Simulation summary

CdPbSnO2Cl2 [Cm, No. 8]; rVV10; G_VRH: 15.48 GPa; modulus of elasticity (Hill average): 40.64 GPa; maximum zone-centre vibrational frequency of the computational cell: 441.4 cm⁻¹; mixing energy relative to Sn2CdO2Cl2 and Pb2CdO2Cl2 in the C2/m structure: -3.692 meV atom⁻¹; Poisson's ratio (Voigt–Reuss–Hill average): 0.313
ordered Cs0.5Rb0.5AsF4 [C2, No. 5]; DFT-r2SCAN; G_VRH: 4.40 GPa; modulus of elasticity (Hill average): 12.13 GPa; maximum zone-centre vibrational frequency of the computational cell: 647.1 cm⁻¹; mixing energy relative to CsAsF4 and RbAsF4 in the C2 structure: 0.684 meV atom⁻¹; Poisson's ratio (Voigt–Reuss–Hill average): 0.379; longitudinal wave velocity of the polycrystalline aggregate: 2.500 km/s
Ti4VIr3 [I4/mmm]; PET-OMat-S (machine-learned potential); G_VRH: 81.01 GPa; modulus of elasticity (Hill average): 214.1 GPa; elastic stiffness coefficient c11: 313.7 GPa; elastic stiffness coefficient c12: 136.7 GPa; elastic stiffness coefficient c13: 141.6 GPa; elastic stiffness coefficient c33: 335.9 GPa
HfZrNi2Si2Ge2 [Pm], 2 + 2 superlattice; MACE-MPA-0 (machine-learned potential); G_VRH: 77.62 GPa; modulus of elasticity (Hill average): 192.3 GPa; Poisson's ratio (Voigt–Reuss–Hill average): 0.239; longitudinal wave velocity of the polycrystalline aggregate: 5.385 km/s; transverse sound velocity v_t of the polycrystalline aggregate: 3.155 km/s; Debye temperature from elastic wave velocities: 416.2 K
TiMo [Cmmm]; PET-OMAD-S (machine-learned potential); G_VRH: 41.54 GPa; modulus of elasticity (Hill average): 115.2 GPa; Poisson's ratio (Voigt–Reuss–Hill average): 0.387; longitudinal wave velocity of the polycrystalline aggregate: 5.380 km/s; transverse sound velocity v_t of the polycrystalline aggregate: 2.312 km/s; Debye temperature from elastic wave velocities: 312.9 K
MgCd4S2Se3 [R3m]; PET-MAD-S 1.6+D3(BJ) (machine-learned potential); G_VRH: 15.51 GPa; modulus of elasticity (Hill average): 42.50 GPa; elastic stiffness coefficient c11: 79.41 GPa; elastic stiffness coefficient c12: 43.62 GPa; elastic stiffness coefficient c13: 39.05 GPa; elastic stiffness coefficient c33: 87.76 GPa
TiZr2In [P4/mmm, No. 123]; PET-MAD-S 1.6 (machine-learned potential); G_VRH: 33.28 GPa; modulus of elasticity (Hill average): 88.53 GPa; elastic stiffness coefficient c11: 142.1 GPa; elastic stiffness coefficient c12: 44.47 GPa; elastic stiffness coefficient c13: 71.06 GPa; elastic stiffness coefficient c33: 125.4 GPa
ordered BaAgBiSe2.5S0.5 [Pm, No. 6]; DFT-PBEsol; G_VRH: 21.86 GPa; modulus of elasticity (Hill average): 55.89 GPa; maximum zone-centre vibrational frequency of the computational cell: 214.6 cm⁻¹; mixing energy relative to BaAgBiSe3 and BaAgBiS3 in the P21/m structure: 2.454 meV atom⁻¹; Poisson's ratio (Voigt–Reuss–Hill average): 0.279; longitudinal wave velocity of the polycrystalline aggregate: 3.263 km/s
RuCo4Ir3 [Cm, No. 8]; PET-OMat-S (machine-learned potential); G_VRH: 141.4 GPa; modulus of elasticity (Hill average): 343.9 GPa; Poisson's ratio (Voigt–Reuss–Hill average): 0.216; longitudinal wave velocity of the polycrystalline aggregate: 5.083 km/s; transverse sound velocity v_t of the polycrystalline aggregate: 3.059 km/s; Debye temperature from elastic wave velocities: 433.4 K
SnSc2ZnO6 [R3, No. 146]; SevenNet-l3i5 (machine-learned potential); G_VRH: 59.16 GPa; modulus of elasticity (Hill average): 156.2 GPa; elastic stiffness coefficient c11: 256.4 GPa; elastic stiffness coefficient c12: 128.1 GPa; elastic stiffness coefficient c13: 88.94 GPa; elastic stiffness coefficient c33: 200.8 GPa
AgLiSb2O4 [Pm, No. 6]; SevenNet-l3i5 (machine-learned potential) (remark: doubtful: it relaxed to a cell whose proportions differ from the given one's by over 8%); G_VRH: 9.05 GPa; modulus of elasticity (Hill average): 23.36 GPa; maximum zone-centre vibrational frequency of the computational cell: 635.1 cm⁻¹; mixing energy relative to LiSbO2 and AgSbO2 in the P21/m structure: 16.62 meV atom⁻¹; Poisson's ratio (Voigt–Reuss–Hill average): 0.290; longitudinal wave velocity of the polycrystalline aggregate: 2.465 km/s
HgCd2S2Te [Imm2, No. 44]; PET-OMAD-S (machine-learned potential); G_VRH: 13.17 GPa; modulus of elasticity (Hill average): 36.44 GPa; Poisson's ratio (Voigt–Reuss–Hill average): 0.383; longitudinal wave velocity of the polycrystalline aggregate: 3.367 km/s; transverse sound velocity v_t of the polycrystalline aggregate: 1.465 km/s; Debye temperature from elastic wave velocities: 162.5 K
Ta2FeKO6 [Fm-3m, No. 225]; DFT-r2SCAN (remark: not the ground state); G_VRH: 100.4 GPa; modulus of elasticity (Hill average): 262.5 GPa; elastic stiffness coefficient c11: 451.3 GPa; elastic stiffness coefficient c12: 114.9 GPa; elastic stiffness coefficient c44: 70.13 GPa; Poisson's ratio (Voigt–Reuss–Hill average): 0.307
Al2Ga3N4P [R3m, No. 160]; PET-OMAD-S (machine-learned potential); G_VRH: 77.41 GPa; modulus of elasticity (Hill average): 198.8 GPa; elastic stiffness coefficient c11: 258.3 GPa; elastic stiffness coefficient c12: 100.9 GPa; elastic stiffness coefficient c13: 84.83 GPa; elastic stiffness coefficient c33: 326.3 GPa
ZnCsAs [P63/mmc, No. 194]; GAM; G_VRH: 16.17 GPa; modulus of elasticity (Hill average): 39.18 GPa; elastic stiffness coefficient c11: 57.25 GPa; elastic stiffness coefficient c12: 13.75 GPa; elastic stiffness coefficient c13: 6.25 GPa; elastic stiffness coefficient c33: 41.24 GPa
Cu3Ir [Pm-3m, No. 221]; SevenNet-0 (machine-learned potential); G_VRH: 61.99 GPa; modulus of elasticity (Hill average): 167.8 GPa; elastic stiffness coefficient c11: 229.6 GPa; elastic stiffness coefficient c12: 170.7 GPa; elastic stiffness coefficient c44: 101.5 GPa; Poisson's ratio (Voigt–Reuss–Hill average): 0.353
In4Cu2LuY [Amm2, No. 38]; MACE-MPA-0 (machine-learned potential); G_VRH: 29.99 GPa; modulus of elasticity (Hill average): 79.02 GPa; Poisson's ratio (Voigt–Reuss–Hill average): 0.318; longitudinal wave velocity of the polycrystalline aggregate: 3.686 km/s; transverse sound velocity v_t of the polycrystalline aggregate: 1.906 km/s; Debye temperature from elastic wave velocities: 228.9 K
Cu2MgSiS2TeSe [P1, No. 1]; PET-OMAD-S (machine-learned potential); G_VRH: 23.77 GPa; modulus of elasticity (Hill average): 63.80 GPa; maximum zone-centre vibrational frequency of the computational cell: 467.7 cm⁻¹; mixing energy relative to MgCu2SiS2Se2 and MgCu2SiS2Te2 in the C2 structure: 5.592 meV atom⁻¹; Poisson's ratio (Voigt–Reuss–Hill average): 0.342; longitudinal wave velocity of the polycrystalline aggregate: 4.719 km/s
ordered V3Sn0.5Si0.25Ge0.25 [Fm-3, No. 202]; PET-OMat-S (machine-learned potential); G_VRH: 47.21 GPa; modulus of elasticity (Hill average): 128.4 GPa; elastic stiffness coefficient c11: 217.5 GPa; elastic stiffness coefficient c12: 119.8 GPa; elastic stiffness coefficient c44: 46.15 GPa; Poisson's ratio (Voigt–Reuss–Hill average): 0.360
pyrite-type RuS2; r²SCAN+D3(BJ); G_VRH: 135.6 GPa; modulus of elasticity (Hill average): 328.6 GPa; elastic stiffness coefficient c11: 445.8 GPa; elastic stiffness coefficient c12: 61.85 GPa; elastic stiffness coefficient c44: 107.1 GPa
Pt4Si [P4/nmm]; SevenNet-0 (machine-learned potential); G_VRH: 45.54 GPa; modulus of elasticity (Hill average): 128.1 GPa; elastic stiffness coefficient c11: 284.4 GPa; elastic stiffness coefficient c12: 210.0 GPa; elastic stiffness coefficient c13: 203.3 GPa; elastic stiffness coefficient c33: 257.0 GPa
Zr4CdSiC2 [P-6m2]; SevenNet-0 (machine-learned potential); G_VRH: 45.96 GPa; modulus of elasticity (Hill average): 123.4 GPa; elastic stiffness coefficient c11: 192.8 GPa; elastic stiffness coefficient c12: 98.26 GPa; elastic stiffness coefficient c13: 103.1 GPa; elastic stiffness coefficient c33: 178.5 GPa
ZnPd [Pmmn, No. 59]; SevenNet-l3i5 (machine-learned potential); G_VRH: 25.39 GPa; modulus of elasticity (Hill average): 70.75 GPa; Poisson's ratio (Voigt–Reuss–Hill average): 0.394; longitudinal wave velocity of the polycrystalline aggregate: 3.901 km/s; transverse sound velocity v_t of the polycrystalline aggregate: 1.635 km/s; Debye temperature from elastic wave velocities: 223.1 K
Zr2BAs [Cmcm]; PET-OMat-S (machine-learned potential); G_VRH: 57.57 GPa; modulus of elasticity (Hill average): 148.2 GPa; Poisson's ratio (Voigt–Reuss–Hill average): 0.288; longitudinal wave velocity of the polycrystalline aggregate: 5.422 km/s; transverse sound velocity v_t of the polycrystalline aggregate: 2.961 km/s; Debye temperature from elastic wave velocities: 382.7 K